Calculated properties

With r²SCAN+U, we obtain for double perovskite La2MnTiO6 a lesser of the donor's d share of the valence edge and the acceptor's d share of the conduction edge of 52 %.
Calculations on GdMn3V4O12 [No. 204] with r²SCAN+U yield a lesser of the donor's d share of the valence edge and the acceptor's d share of the conduction edge of 1 %.